First-principles data

the study of a defect in HSE06 (with r2SCAN's lattice and size correction) gives a H interstitial in ordered Hg₀.₅Cd₀.₅Se₀.₅S₀.₅ in R3m a formation energy of interstitial H⁺ at the valence-band top, from H2 gas, by HSE06 of 0.22 eV.